Simulation summary

TlCu2IBr2 in P21/m; r²SCAN+rVV10; mean atomic volume 27 Å^3/atom
U4Ba3O12 in C2/m, No. 12; r²SCAN+U; calculated energy band gap 1.3 eV